Simulation summary

According to r²SCAN, CaMgNi (space group Pnma, #62) has a nearest neighbours (Mg–Ni) of 2.68 Å and a nearest neighbours (Ca–Ni) of 3.01 Å.
At the PBEsol+DMFT at 600 K with a fixed double counting level, ScTa2Mo2Co10Zn5 (space group I4/mmm) (double counting: fixed, bands: pbesol, kelvin: 600) shows a magnetic ions' share of the states at the poorer edge of the gap by DMFT, taken as 0 if there is no gap or a wide band sets it of 0.00 %.